Within r²SCAN, BaScZn$_{10}$ [#47] is found to have an imaginary part of the interband dielectric function at 3 eV of 18 and an imaginary part of the interband dielectric function at 5 eV of 4.7.
Y$_2$AgSn [#38] was studied in r²SCAN, where its imaginary part of the interband dielectric function at 0.5 eV equals 37, its imaginary part of the interband dielectric function at 0.75 eV equals 22, its imaginary part of the interband dielectric function at 1 eV equals 23, its imaginary part of the interband dielectric function at 1.25 eV equals 25, its imaginary part of the interband dielectric function at 1.5 eV equals 17 and its imaginary part of the interband dielectric function at 2 eV equals 15.